In experiments on ZnSe (F-43m), the heat capacity is 49 J/(mol K) (300 K). According to r²SCAN, zinc blende ZnSe has a C_v(50 K) of 16.4 J/(mol K), a C_v(100 K) of 33.2 J/(mol K), a C_v(200 K) of 44.4 J/(mol K), a C_v(298 K) of 47.4 J/(mol K), a C_v(600 K) of 49.2 J/(mol K) and a C_v(1000 K) of 49.6 J/(mol K). According to r2SCAN+U, Mg14MnVO16 (P4/mmm) has a C_v(50 K) of 19 J/(mol K), a C_v(100 K) of 144 J/(mol K), a C_v(200 K) of 442 J/(mol K), a C_v(298 K) of 595 J/(mol K), a C_v(600 K) of 739 J/(mol K) and a C_v(1000 K) of 778 J/(mol K). According to r²SCAN, ZnMnCrS4 (Imma, #74) has a C_v(50 K) of 28.7 J/(mol K), a C_v(100 K) of 82.6 J/(mol K), a C_v(200 K) of 138.6 J/(mol K), a C_v(298 K) of 156.8 J/(mol K), a C_v(600 K) of 170.1 J/(mol K) and a C_v(1000 K) of 172.9 J/(mol K). At the r²SCAN level, Sc2GeO5 (C2/c) shows a C_v(50 K) of 13.6 J/(mol K), a C_v(100 K) of 50.4 J/(mol K), a C_v(200 K) of 112.0 J/(mol K), a C_v(298 K) of 145.6 J/(mol K), a C_v(600 K) of 182.4 J/(mol K) and a C_v(1000 K) of 192.8 J/(mol K). According to r2SCAN+U, Ti4V2O9 (Cc, #9) has a C_v(50 K) of 20 J/(mol K), a C_v(100 K) of 88 J/(mol K), a C_v(200 K) of 218 J/(mol K), a C_v(298 K) of 284 J/(mol K), a C_v(600 K) of 348 J/(mol K) and a C_v(1000 K) of 364 J/(mol K). According to r²SCAN, Al3O3N (R-3m, #166) has a C_v(50 K) of 2.1 J/(mol K), a C_v(100 K) of 19.6 J/(mol K), a C_v(200 K) of 72.8 J/(mol K), a C_v(298 K) of 109.9 J/(mol K), a C_v(600 K) of 153.3 J/(mol K) and a C_v(1000 K) of 166.6 J/(mol K). Experiment gives CrO3 (Ama2) a heat capacity of 69.34 J/(mol K) (298 K). At the r2SCAN+rVV10 level, chromic anhydride (CrO3) (Ama2, #40) shows a C_v(50 K) of 19.6 J/(mol K), a C_v(100 K) of 36.0 J/(mol K), a C_v(200 K) of 57.2 J/(mol K), a C_v(298 K) of 69.6 J/(mol K), a C_v(600 K) of 87.6 J/(mol K) and a C_v(1000 K) of 94.8 J/(mol K). According to r²SCAN, Ca2TeO5 (C2/c, #15) has a C_v(50 K) of 18.4 J/(mol K), a C_v(100 K) of 60.8 J/(mol K), a C_v(200 K) of 121.6 J/(mol K), a C_v(298 K) of 152.0 J/(mol K), a C_v(600 K) of 184.8 J/(mol K) and a C_v(1000 K) of 193.6 J/(mol K). According to r²SCAN, β1-NiZn has a C_v(50 K) of 10.2 J/(mol K), a C_v(100 K) of 29.0 J/(mol K), a C_v(200 K) of 42.8 J/(mol K), a C_v(298 K) of 46.6 J/(mol K), a C_v(600 K) of 49.0 J/(mol K) and a C_v(1000 K) of 49.6 J/(mol K). At the r2SCAN+U level, BaCo3(P2O7)2 (P21/c, #14) shows a C_v(50 K) of 57 J/(mol K), a C_v(100 K) of 154 J/(mol K), a C_v(200 K) of 286 J/(mol K), a C_v(298 K) of 365 J/(mol K), a C_v(600 K) of 475 J/(mol K) and a C_v(1000 K) of 519 J/(mol K). According to r²SCAN, scheelite-type SrZnF4 has a C_v(50 K) of 34.2 J/(mol K), a C_v(100 K) of 74.4 J/(mol K), a C_v(200 K) of 115.8 J/(mol K), a C_v(298 K) of 132.0 J/(mol K), a C_v(600 K) of 144.6 J/(mol K) and a C_v(1000 K) of 147.6 J/(mol K). At the r2SCAN+rVV10 level, Sn2H3CPO3Cl2 (P-1) shows a C_v(50 K) of 64 J/(mol K), a C_v(100 K) of 115 J/(mol K), a C_v(200 K) of 166 J/(mol K), a C_v(298 K) of 192 J/(mol K), a C_v(600 K) of 239 J/(mol K) and a C_v(1000 K) of 264 J/(mol K). At the r2SCAN+rVV10 level, OsCl4 (Cmmm) shows a C_v(50 K) of 33.0 J/(mol K), a C_v(100 K) of 68.0 J/(mol K), a C_v(200 K) of 102.0 J/(mol K), a C_v(298 K) of 113.5 J/(mol K), a C_v(600 K) of 121.5 J/(mol K) and a C_v(1000 K) of 123.5 J/(mol K). According to r²SCAN, Hf5ZnSb3 (P63/mcm, #193) has a C_v(50 K) of 86.4 J/(mol K), a C_v(100 K) of 165.6 J/(mol K), a C_v(200 K) of 207.0 J/(mol K), a C_v(298 K) of 216.0 J/(mol K), a C_v(600 K) of 222.3 J/(mol K) and a C_v(1000 K) of 224.1 J/(mol K). According to r²SCAN, InGaIrO6 (P-31c, #163) has a C_v(50 K) of 23.4 J/(mol K), a C_v(100 K) of 63.9 J/(mol K), a C_v(200 K) of 128.7 J/(mol K), a C_v(298 K) of 166.5 J/(mol K), a C_v(600 K) of 207.0 J/(mol K) and a C_v(1000 K) of 217.8 J/(mol K). At the r²SCAN level, CaSc3(BO3)4 (R32, #155) shows a C_v(50 K) of 40 J/(mol K), a C_v(100 K) of 132 J/(mol K), a C_v(200 K) of 258 J/(mol K), a C_v(298 K) of 328 J/(mol K), a C_v(600 K) of 430 J/(mol K) and a C_v(1000 K) of 470 J/(mol K).